Within r2SCAN, the Ba-Ni-Zn compound Ba2Ni2Zn [Immm, #71] is found to have a DOS at the Fermi level of 0.78 per eV per atom. Within TM, Ca1 O6 P1 Pd1 [P312, #149] (-1.2% (0001) biaxial strain) is found to have a theoretical band-gap energy of 0.00 eV. HoRhGe2 (holmium rhodium germanide) [Immm, #71] was studied in r2SCAN, where its elastic stiffness constant C44 equals 59.5 GPa, its elastic stiffness constant C55 equals 34.1 GPa and its elastic stiffness constant C66 equals 55.8 GPa. Within r²SCAN with HSE06 band edges, the H_i defect in Fr1 O8 Sc1 Se2 [P-3, #147] is found to have a trap level E_t − E_v (1+/1-) of 3.25 eV and a trap depth E_c − E_t (1+/1-) of 2.96 eV.